compound  symmetry  functional  result
LuNaO2  P63/mmc  MACE-MPA-0 (machine-learned potential)  unit cell volume (Z = 2) 108.7 Å³
YLa2K3O6  C2/m  r²SCAN  volume of the unit cell 425.0 Å³; number of atoms in the cell 24
Pt3PdSi8  C2/m  GGA-PBEsol  volume of the conventional unit cell (24 atoms) 376.8 Å³; volume per atom 15.70 Å³
ReTa2SeS5  Cm  r2SCAN+rVV10  unit cell volume 344.0 Å³; number of atoms in the cell 18
SnCd4STe2Se2  C2/m  GGA-PBEsol  volume of the conventional unit cell 488.9 Å³; number of formula units Z 2
CsTh2I5  P-1  r2SCAN+rVV10  unit cell volume 674.4 Å³; number of formula units Z 2
ZnAgHf  P-62m  GGA-PBEsol  cell volume (Z = 3) 153.4 Å³; volume per atom 17.04 Å³
Zr2ScB4N  R3m  r²SCAN  volume of the conventional unit cell (hexagonal axes) 254.2 Å³; number of formula units Z 3
Rh3Ru3Na2P5  I-4m2  r2SCAN+rVV10  volume of the conventional unit cell 389.0 Å³; number of formula units Z 2
ZnPdRhIn  F-43m  SCAN+rVV10  volume of the unit cell (16 atoms) 240.3 Å³
rutile GeO2  P42/mnm  PBE+D3(BJ)  unit-cell volume (6 atoms) 58.27 Å³
ScGd2O2  I4/mmm  PET-OMat-S (machine-learned potential)  cell volume 244.7 Å³; number of formula units Z 2